Simulation summary

[PBEsol] rhombohedral CdIn4P4Se (R3m, #160): cell volume (hexagonal axes, Z = 3) = 776.9 Å³
[PW91] In2NP (P3m1): cell volume = 85.60 Å³, number of formula units Z = 1, volume per atom = 21.40 Å³
[r2SCAN] Pd2Pt2Te (Cmcm): cell volume (Z = 4) = 374.8 Å³, volume per atom = 18.74 Å³
[r2SCAN+D3(BJ)] hexagonal SiC (P-6m2, #187): cell volume (2 atoms) = 17.72 Å³, volume per atom = 8.860 Å³
[PW91] tetragonal LiScNb2O6 (P4/mmm, #123): cell volume = 125.5 Å³, number of formula units Z = 1, volume per atom = 12.55 Å³
[r2SCAN] hexagonal La3RuPt2In3 (P-62m, #189): cell volume (Z = 1) = 214.3 Å³
[PET-OMAD-S (machine-learned potential)] orthorhombic CaGeSi (Imma, #74): cell volume = 232.0 Å³, number of formula units Z = 4
[r2SCAN] wurtzite InP (P6_3mc, #186): cell volume = 102.9 Å³, number of atoms in the cell = 4
[r2SCAN] Pd3CuAg2 (P-3m1): cell volume = 91.43 Å³, number of formula units Z = 1
[PBEsol] In2BAlN4 (Pm): cell volume (8 atoms) = 93.15 Å³
[PBE] corundum-type In2O3: cell volume (hexagonal axes, 30 atoms) = 394.7 Å³, volume per atom = 13.16 Å³
[LDA] ThCr2Si2-type LaCo2Si2 (I4/mmm, #139): cell volume = 152.2 Å³, number of formula units Z = 2
[r2SCAN] monoclinic LiCu2O3 (C2/m, #12): cell volume = 223.4 Å³, number of atoms in the cell = 24, volume per atom = 9.310 Å³
[PBE] monoclinic YSc2N3 (C2/m, #12): cell volume = 151.0 Å³, number of atoms in the cell = 12
[PBE] orthorhombic Pb2ZrTiO6 (Amm2, #38): cell volume (20 atoms) = 288.8 Å³
[r2SCAN] monoclinic TiTaO4 (P2/c, #13): cell volume = 134.5 Å³, number of atoms in the cell = 12